Calculated properties

compound & space group & theory & result \\
\hline
fluorite calcium fluoride & - & PBE+D3 & conventional cell volume (12 atoms) 165.5 Å³; volume per atom 13.79 Å³ \\
InGaAs$_2$ & P3m1 & MACE-MPA-0 (machine-learned potential) & cell volume 214.7 Å³; number of atoms in the cell 8 \\
Zr$_2$Pd$_2$LiAg & Amm2 & DFT (LDA) & unit cell volume 201.1 Å³; number of atoms in the cell 12; volume per atom 16.76 Å³ \\
GaBP$_2$ & P$\bar{4}$m2 & optB88-vdW & unit-cell volume (4 atoms) 64.25 Å³; volume per atom 16.06 Å³ \\
Ga$_3$AlN$_3$P & R3m & DFT-r2SCAN & unit cell volume (hexagonal axes) 316.5 Å³; number of atoms in the cell 24 \\
KLiSe & Pnma & DFT-PBEsol & conventional cell volume (Z = 4) 277.8 Å³; volume per atom 23.15 Å³ \\
Zr24RuW7N48 & Cm & DFT-r2SCAN & unit-cell volume (Z = 2) 1989 Å³ \\
BaIn$_2$Se$_4$ & I422 & r²SCAN+SOC & unit cell volume 446.0 Å³; number of atoms in the cell 14 \\
Sc$_3$As$_2$Te & I4/mmm & DFT-r2SCAN & unit cell volume (12 atoms) 265.7 Å³ \\
Hg2MgSe2Te & I-4m2 & PET-MAD-S 1.6 (machine-learned potential) & unit cell volume (Z = 2) 364.7 Å³; volume per atom 30.39 Å³ \\
brannerite-type manganese metavanadate & C2/m & r²SCAN+U+rVV10 & cell volume (18 atoms) 198.9 Å³; volume per atom 11.05 Å³ \\
Ga$_7$OsTa$_8$F$_{48}$ & P1 & DFT-r2SCAN & volume of the conventional unit cell (Z = 1) 1094 Å³ \\